Simulation summary

BaP3 [C2/m], S on P's site, site 8j at 0.08 0.27 0.71, in the growth that favours it most
functional: r2SCAN+rVV10 with HSE06 band edges
remark: further charges may be stable
formation energy with Fermi level in mid gap: 1.34 eV

AgZnPO4 [P21/c], Zn vacancy, in the growth that favours it most
functional: r2SCAN with HSE06 band edges
remark: further charges may be stable
formation energy with Fermi level in mid gap: 1.75 eV

Zn2VN3 [Cmc21], N vacancy, site 8b at 0.15 0.18 0.39, in equilibrium with the phases into which the crystal would decompose
functional: r2SCAN with HSE06 band edges
formation energy with Fermi level in mid gap: 1.48 eV

BaBi₂B₄O₁₀ [P2₁/c], interstitial O (Oᵢ), at the chemical potential limit most favorable to the defect
functional: r2SCAN with HSE06 band edges
formation energy with Fermi level in mid gap: 2.01 eV

lanthanum diarsenide (LaAs₂) [P2₁/c], Se-for-As substitution (SeAs), Wyck. 4e, frac. coords 0.46 0.15 0.67, defect's lowest-energy growth limit
functional: r2SCAN+rVV10 with HSE06 band edges
formation energy with Fermi level in mid gap: 0.81 eV

α-arsenic triselenide, interstitial Se (Seᵢ), at the chemical potential limit most favorable to the defect
functional: r2SCAN+rVV10 with HSE06 band edges
formation energy with Fermi level in mid gap: 1.11 eV

YMoB₄ [Pbam], B vacancy (VB), 4h site at (0.21, 0.81, 0.5), under the most favorable growth conditions for the defect
functional: r2SCAN with HSE06 band edges
formation energy with Fermi level in mid gap: 2.15 eV

Lu2Ti4O11 [C2/c], F on O's site, site 8f at 0.13 0.2 0.95, in the growth that favours it most
functional: r2SCAN with HSE06 band edges
remark: further charges may be stable
formation energy with Fermi level in mid gap: -1.01 eV

AcSF [P4/nmm], F vacancy (VF), at the chemical potential limit most favorable to the defect
functional: r2SCAN with HSE06 band edges
formation energy with Fermi level in mid gap: -0.80 eV

scheelite zirconium germanate, interstitial Zr (Zrᵢ), at the chemical potential limit most favorable to the defect
functional: r2SCAN with HSE06 band edges
remark: further charges may be stable
formation energy with Fermi level in mid gap: 4.57 eV

Zn₂Si₂AsP₃ [C2], Si vacancy (VSi), at the chemical potential limit most favorable to the defect
functional: r2SCAN with HSE06 band edges
remark: further charges may be stable
formation energy with Fermi level in mid gap: 2.41 eV

Bi25GaO39 [P1], interstitial Ga, in the growth that favours it most
functional: r2SCAN with HSE06 band edges
remark: further charges may be stable
formation energy with Fermi level in mid gap: 1.81 eV

cubic boron arsenide, Be-for-B substitution (BeB), at the chemical potential limit most favorable to the defect
functional: r2SCAN with HSE06 band edges
formation energy with Fermi level in mid gap: 0.42 eV

wurtzite-stannite Ag₂HgSnSe₄, antisite Hg on the Ag sublattice (HgAg), at the chemical potential limit most favorable to the defect
functional: r2SCAN+rVV10 with HSE06 band edges
formation energy with Fermi level in mid gap: -0.03 eV

Ba₄B₂ON₄ [Cmce], C-for-N substitution (CN), at the chemical potential limit most favorable to the defect
functional: r2SCAN with HSE06 band edges
formation energy with Fermi level in mid gap: 1.36 eV

rhombohedral barium bismuthate, Bi vacancy (VBi), 3b lattice site, (x, y, z) = (0, 0, 0.5), growth limit where this defect forms most easily
functional: r2SCAN with HSE06 band edges
remark: further charges may be stable
formation energy with Fermi level in mid gap: 1.63 eV

ScSbTe₃ [Pnma], Zr-for-Sc substitution (ZrSc), at the chemical potential limit most favorable to the defect
functional: r2SCAN+rVV10 with HSE06 band edges
formation energy with Fermi level in mid gap: 0.34 eV

Sr₂GaAlSe₅ [Cmc2₁], F-for-Se substitution (FSe), at (0, 0.28, 0.02) on Wyckoff site 4a, growth optimized to form this defect
functional: r2SCAN+rVV10 with HSE06 band edges
formation energy with Fermi level in mid gap: 0.76 eV

Mg₃Nb₆O₁₁ [P3̄m1], Mg vacancy (VMg), at (0, 0, 0) on Wyckoff site 1a, growth optimized to form this defect
functional: r2SCAN with HSE06 band edges
remark: further charges may be stable
formation energy with Fermi level in mid gap: 1.41 eV

orthorhombic magnesium metasilicate perovskite, interstitial Mg (Mgᵢ), at the chemical potential limit most favorable to the defect
functional: r2SCAN with HSE06 band edges
remark: further charges may be stable
formation energy with Fermi level in mid gap: 6.68 eV

fergusonite lutetium niobate, Zr-for-Lu substitution (ZrLu), at the chemical potential limit most favorable to the defect
functional: r2SCAN with HSE06 band edges
remark: further charges may be stable
formation energy with Fermi level in mid gap: -1.21 eV

Zn₂SeS [P4̄m2], Al-for-Zn substitution (AlZn), at the chemical potential limit most favorable to the defect
functional: r2SCAN with HSE06 band edges
formation energy with Fermi level in mid gap: -0.20 eV

Bi4Ge3O12 [I-43d], N on O's site, in the growth that favours it most
functional: r2SCAN with HSE06 band edges
formation energy with Fermi level in mid gap: 2.45 eV

Sc2Te3 [Fddd], Fe on Sc's site, site 16g at 0.12 0.12 0.04, in the growth that favours it most
functional: r2SCAN+rVV10 with HSE06 band edges
formation energy with Fermi level in mid gap: 0.74 eV

CaGe2O5 [P-1], Fe on Ge's site, site 1b at 0 0 0.5, in the growth that favours it most
functional: r2SCAN with HSE06 band edges
formation energy with Fermi level in mid gap: 1.10 eV

In₃AlSb₄ [P4̄3m], antisite Al on the In sublattice (AlIn), at the chemical potential limit most favorable to the defect
functional: r2SCAN+rVV10 with HSE06 band edges
formation energy with Fermi level in mid gap: 0.06 eV

Al2S3 [I41/amd], N on S's site, site 16h at 0 0.01 0.75, in the growth that favours it most
functional: r2SCAN with HSE06 band edges
remark: further charges may be stable
formation energy with Fermi level in mid gap: 1.27 eV

CdIn₄As₄S [R3m], antisite As on the S sublattice (AsS), at the chemical potential limit most favorable to the defect
functional: r2SCAN+rVV10 with HSE06 band edges
formation energy with Fermi level in mid gap: 0.34 eV